Simulation summary

formula	symmetry	theory	result
AuSn2P	R-3m, No. 166	r2SCAN+rVV10	unit cell volume (hexagonal axes) 261.6 Å³; number of formula units Z 3
NbWC	P3m1	PBEsol	unit cell volume (Z = 1) 39.02 Å³
ScNiZnAl	F-43m, No. 216	r2SCAN	unit cell volume 233.9 Å³; number of atoms in the cell 16
CrIr2Ag	P6_3/mmc, No. 194	r2SCAN	unit cell volume 116.0 Å³; number of atoms in the cell 8
Nb2Rh3Zn	P4/mmm, No. 123	PBEsol	unit cell volume 87.90 Å³; number of formula units Z 1
Ti5O9	P1, No. 1	r2SCAN+U	unit cell volume 299.9 Å³; number of formula units Z 2; volume per atom 10.71 Å³
LaRhGe3	I4mm, No. 107	r2SCAN	unit cell volume (10 atoms) 198.5 Å³; volume per atom 19.85 Å³
Fe4Co5	I4/mmm, No. 139	r2SCAN	unit cell volume (Z = 2) 204.4 Å³
La4IrTeSe2	P2/m, No. 10	r2SCAN+rVV10	unit cell volume 237.4 Å³; number of atoms in the cell 8
Na4H3F	P4/mmm, No. 123	BLYP+D3(BJ)	unit cell volume 96.48 Å³; number of formula units Z 1
FeZrTe	F-43m, No. 216	PBE	unit cell volume (Z = 4) 225.6 Å³
ZrNiGe	Pnma, No. 62	r2SCAN	unit cell volume 186.4 Å³; number of atoms in the cell 12
Mg2ScAg3	P4/mmm, No. 123	PET-OMAD-S (machine-learned potential)	unit cell volume 109.7 Å³; number of atoms in the cell 6; volume per atom 18.28 Å³
SrCu2O2	Immm	r2SCAN	unit cell volume (Z = 4) 398.0 Å³
LaZr2Ge	Cmcm, No. 63	PBEsol	unit cell volume (Z = 4) 383.9 Å³
Sn4SSe2Te	C2/m, No. 12	PBEsol	unit cell volume 425.4 Å³; number of formula units Z 2; volume per atom 26.59 Å³
LaHfZn17	R3m, No. 160	r2SCAN	unit cell volume (hexagonal axes, Z = 3) 877.8 Å³
NaV2O4	C2/c	r2SCAN0	unit cell volume (Z = 4) 324.5 Å³; volume per atom 11.59 Å³
B4SbP3	P-43m, No. 215	PET-MAD-S 1.6 (machine-learned potential)	unit cell volume (8 atoms) 104.7 Å³
cubic potassium hexabromostannate	Fm-3m, No. 225	PBEsol	unit cell volume (36 atoms) 1167 Å³
Th2SiGeO8	I-4m2	PBEsol	unit cell volume (24 atoms) 331.3 Å³; volume per atom 13.81 Å³
CdZnAs4	F222	PBE	unit cell volume 578.7 Å³; number of formula units Z 4; volume per atom 24.11 Å³
ZrOs	Pm-3m	vdW-DF-cx	unit cell volume (Z = 1) 34.51 Å³
La2ScN3	Pmmn, No. 59	r2SCAN	unit cell volume (24 atoms) 391.0 Å³; volume per atom 16.29 Å³
MgGe2Se5	P222_1, No. 17	r2SCAN+rVV10	unit cell volume 860.5 Å³; number of atoms in the cell 32
VAu	Pm-3m	LDA	unit cell volume 30.70 Å³; number of formula units Z 1
CsFe(SeO3)(SeO4)	R32, No. 155	r2SCAN+U	unit cell volume (hexagonal axes) 1135 Å³; number of atoms in the cell 66
zinc metasilicate	C2/m, No. 12	revPBE	unit cell volume 200.1 Å³; number of formula units Z 4; volume per atom 10.01 Å³
B1 lanthanum monosulfide	-	PBE	unit cell volume 203.0 Å³; number of formula units Z 4
RbKPtF6	P312, No. 149	HSE06	unit cell volume 188.4 Å³; number of formula units Z 1
MnPdNi	C2/m	PBEsol	unit cell volume 153.3 Å³; number of atoms in the cell 12
CsKMnGa4O9	Cm, No. 8	r2SCAN+U	unit cell volume 418.6 Å³; number of formula units Z 2